Computed values

Bi2MgO4 in C2/m
functional: r²SCAN
dimensionless Fröhlich parameter α (electrons): 1.91
large electron polaron binding energy: 105.0 meV
effective mass of the large electron polaron: 0.701 m_0
hole Fröhlich coupling constant α: 3.44
E<sub>b</sub> of the large hole polaron: 196.0 meV
Fröhlich polaron mass for holes: 3.749 m_0

Mg<sub>2</sub>ScSn in P4/mmm, tetragonal, (001) in-plane biaxial strain of +1.2%
functional: HSE
remark: without LO-TO splitting
highest Γ-point phonon frequency: 269 cm^-1

SrIrV<sub>2</sub>O<sub>8</sub> in P-3m1, trigonal
functional: r²SCAN
N(E<sub>F</sub>) with SOC: 0.36 per eV per atom

MgGa<sub>2</sub>Cl<sub>8</sub> in C2/c, monoclinic
functional: r2SCAN+rVV10
Ga 4s orbital occupancy per atom: 0.9
mean energy of the filled gallium 4s states measured from the valence band edge: -7.63 eV
Ga 4p orbital occupancy per atom: 1.5
Cl 3p orbital occupancy per atom: 5.4
mean energy of the filled chlorine 3p states measured from the valence band edge: -1.49 eV

film of face-centered cubic Au (100) on tetragonal BaHfN<sub>2</sub> (001)
functional: r2SCAN+rVV10 with HSE06 band edges
remark: this method failed a lab check: a barrier's change between two metals on one substrate
n-type Schottky barrier: 1.80 eV
p-type Schottky barrier: 0.343 eV

La<sub>2</sub>ScAlO<sub>6</sub> in P2<sub>1</sub>/c, monoclinic, Si atom occupying an Al lattice site
functional: r2SCAN with HSE06 band edges
remark: further charges may be stable
photoluminescence linewidth at 300 K for recombination of a valence-band hole with the defect in charge state 0: 0.59 eV

Al<sub>2</sub>WSi<sub>2</sub>O<sub>3</sub>N<sub>4</sub> in P3m1, trigonal, temperature: 300
functional: Boltzmann equation in r2SCAN+rVV10
r2SCAN BTE lattice thermal conductivity at 300 K, averaged over x, y and z: 72.70 W/m·K
average frequency-normalised phonon linewidth at 300 K (Boltzmann transport, r2SCAN): 0.84 %
proportion of κ<sub>L</sub> due to wave-like phonon tunnelling at 300 K (Boltzmann equation, r2SCAN): 0.34 %

Ca3Be2(HPO4)2(PO4)2·4H2O in P-1
functional: r²SCAN
density-of-states mass of conduction electrons: 0.52 m_0
effective density of states for electrons at T = 300 K: 9.3e+18 per cm³
energy difference between the first and second conduction bands: 1.47 eV
m<sub>h</sub>*: 23 m_0
m<sub>h</sub>* (DOS): 16 m_0
valence-band effective DOS at 300 K: 1.6e+21 per cm³

AgNb3O8 in Ibam, W on Nb's site, site 8j at 0.24 0.23 0
functional: DD-RSH-CAM
remark: further charges may be stable
(+1/0) CTL above the VBM: 2.97 eV
donor ionization energy (+1/0): 0.79 eV

In<sub>2</sub>SnS in I-42d, tetragonal, hole-type charge carriers
functional: HSE06 + spin-orbit coupling
Seebeck coefficient (1e+18 cm⁻³ doping, 900 K): -119 μV/K
Seebeck coefficient (1e+19 cm⁻³ doping, 900 K): -34 μV/K
Seebeck coefficient (1e+20 cm⁻³ doping, 900 K): 310 μV/K
Seebeck coefficient (1e+21 cm⁻³ doping, 900 K): 170 μV/K

Zr3Co5B2 in P4/mbm
functional: r²SCAN
Drude plasma energy ħΩ_p: 2.85 eV
RMS Fermi velocity: 2.88 ×10⁵ m/s
product of electrical resistivity ρ and carrier mean free path λ: 19.4 ×10⁻¹⁶ Ω m²
minimum plasma energy ħω_p: 2.10 eV
ħω_p (max): 3.94 eV
ρλ product along the best axis: 11.4 ×10⁻¹⁶ Ω m²

Mg<sub>3</sub>Pd<sub>4</sub>Ga<sub>7</sub> in C2/m, monoclinic
functional: r²SCAN
Re(ε) at 633 nm: -3.9
imaginary relative permittivity (2nk) at 633 nm: 22